Computed values

trigonal O₆Pd₂Ti [P-31m, No. 162] by MACE-MPA-0+D3(BJ) (machine-learned potential) -> unit cell volume 95.02 Å³, number of formula units Z 1, volume per atom 10.56 Å³
orthorhombic GeMoSi [Fmm2, No. 42] by PET-OMAD-S (machine-learned potential) -> volume of the unit cell (36 atoms) 505.2 Å³
Mo4CP3 [P63/mmc] by r2SCAN -> cell volume (Z = 2) 217.9 Å³, volume per atom 13.62 Å³
monoclinic N₅Nb₄Ti [C2/m, No. 12] by PBEsol -> volume of the conventional unit cell (20 atoms) 205.2 Å³, volume per atom 10.26 Å³
tetragonal O₆PbSr₂Ti [P4mm, No. 99] by PBEsol -> volume of the unit cell 140.4 Å³, number of atoms in the cell 10
KNa2Au3AsP [R3m] by r2SCAN -> unit cell volume (hexagonal axes) 571.9 Å³, number of formula units Z 3
orthorhombic Ag₂HgPbSe₂Te₂ [Fmm2, No. 42] by vdW-DF3-opt1 -> volume of the unit cell 1000 Å³, number of formula units Z 4
hexagonal Mg₇Sn [P-6m2, No. 187] by MACE-MPA-0 (machine-learned potential) -> conventional cell volume 183.6 Å³, number of atoms in the cell 8